KMnGaAs2 [I-4m2], double counting: following, kelvin: 600 | PBEsol+DMFT at 600 K | minimum of the magnetic-ion character at the VBM and at the CBM (DMFT, 0 if gapless or if the gap is set by a wide band): 0.0 %
RbMn$_{3}$Co$_{2}$In$_{6}$ [P6/mmm], double counting: fixed, kelvin: 600 | PBEsol+DMFT at 600 K with a fixed double counting | minimum of the magnetic-ion character at the VBM and at the CBM (DMFT, 0 if gapless or if the gap is set by a wide band): 0.0 %
NbCo7 [Fm-3m], u: 9.5, j: 1.21, double counting: fixed, kelvin: 600 | PBEsol+DMFT at 600 K with U = 9.5 eV, J = 1.21 eV and a fixed double counting | minimum of the magnetic-ion character at the VBM and at the CBM (DMFT, 0 if gapless or if the gap is set by a wide band): 0.0 %
full-Heusler Co$_{2}$TiSi, double counting: fixed, kelvin: 600 | PBEsol+DMFT at 600 K with a fixed double counting | minimum of the magnetic-ion character at the VBM and at the CBM (DMFT, 0 if gapless or if the gap is set by a wide band): 0.0 %
Mg$_{2}$MnO$_{3}$ [P-3m1] | PBEsol+DMFT at 600 K | minimum of the magnetic-ion character at the VBM and at the CBM (DMFT, 0 if gapless or if the gap is set by a wide band): 0.0 %
CdMn$_{6}$O$_{8}$ [Fm-3m], double counting: following, kelvin: 600 | PBEsol+DMFT at 600 K | minimum of the magnetic-ion character at the VBM and at the CBM (DMFT, 0 if gapless or if the gap is set by a wide band): 0.0 % | DMFT lasting moment m averaged over the Mn sites: 4.6 μ_B
Co9NiH2 [R-3m], double counting: fixed, kelvin: 600 | PBEsol+DMFT at 600 K with a fixed double counting | minimum of the magnetic-ion character at the VBM and at the CBM (DMFT, 0 if gapless or if the gap is set by a wide band): 0.0 %
Ba2NiPoO6 [Fm-3m], double counting: following, kelvin: 600 | PBEsol+DMFT at 600 K | minimum of the magnetic-ion character at the VBM and at the CBM (DMFT, 0 if gapless or if the gap is set by a wide band): 11 %
LaCrC$_{2}$ [Amm2], double counting: fixed, kelvin: 600 | PBEsol+DMFT at 600 K with a fixed double counting | minimum of the magnetic-ion character at the VBM and at the CBM (DMFT, 0 if gapless or if the gap is set by a wide band): 0.0 %
cubic quadruple perovskite LaMn$_{7}$O$_{12}$, u: 10.0, double counting: following, kelvin: 600 | PBEsol+DMFT at 600 K with U = 10 eV | minimum of the magnetic-ion character at the VBM and at the CBM (DMFT, 0 if gapless or if the gap is set by a wide band): 0.0 %
hexagonal Laves phase FeBe$_{2}$, double counting: fixed, kelvin: 1200 | PBEsol+DMFT at 1200 K with a fixed double counting | minimum of the magnetic-ion character at the VBM and at the CBM (DMFT, 0 if gapless or if the gap is set by a wide band): 0.0 %
V$_{3}$Mn$_{6}$AlSi$_{2}$ [Immm], double counting: fixed, kelvin: 600 | PBEsol+DMFT at 600 K with a fixed double counting | minimum of the magnetic-ion character at the VBM and at the CBM (DMFT, 0 if gapless or if the gap is set by a wide band): 0.0 %
rutile NbO$_{2}$, double counting: following, kelvin: 1200 | PBEsol+DMFT at 1200 K | minimum of the magnetic-ion character at the VBM and at the CBM (DMFT, 0 if gapless or if the gap is set by a wide band): 0.0 %
MnFe$_{2}$O$_{4}$ [Imma], double counting: following, kelvin: 600 | PBEsol+DMFT at 600 K | minimum of the magnetic-ion character at the VBM and at the CBM (DMFT, 0 if gapless or if the gap is set by a wide band): 31 %
SrMnAsF [P4/nmm], double counting: following, kelvin: 600 | PBEsol+DMFT at 600 K | minimum of the magnetic-ion character at the VBM and at the CBM (DMFT, 0 if gapless or if the gap is set by a wide band): 42 %
Li$_{4}$CrO$_{2}$F$_{3}$ [P2$_{1}$/m], double counting: following, kelvin: 600 | PBEsol+DMFT at 600 K | minimum of the magnetic-ion character at the VBM and at the CBM (DMFT, 0 if gapless or if the gap is set by a wide band): 77 %